Computed values

Within r2SCAN+rVV10, Ag1 Pt1 Te4 (C2/m) is found to have a reflectance at a wavelength of 450 nm of 66 %, a reflectance at a wavelength of 550 nm of 71 %, a reflectance at a wavelength of 633 nm of 72 % and a reflectance at a wavelength of 650 nm of 72 %. Cs1 Hg1 Na3 (P2_1/m) was studied in r2SCAN meta-GGA, where its reflectance at a wavelength of 450 nm equals 74 %, its reflectance at a wavelength of 550 nm equals 73 %, its reflectance at a wavelength of 633 nm equals 71 % and its reflectance at a wavelength of 650 nm equals 71 %.